Simulation summary

DFT (r2SCAN) gives monoclinic SnAg$_3$P$_7$ (P2$_1$/m) a magnetic moment per formula unit of 0.00 μB.
r2SCAN+rVV10 predicts that cubic K$_3$CsSe$_2$ (Pn-3m) has a magnetic moment per formula unit of 0.00 μB.
DFT (r2SCAN) predicts that monoclinic RuNi$_8$Zr$_7$As$_8$ (Pm) (remark: the magnetic order is undecided) has a magnetic moment per formula unit of 0.91 μB.
hybrid DFT (HSE06) predicts that Cr2In4SeS7 (Cm) (remark: another spin order may be lower) has a magnetic moment per formula unit of 7.02 μB.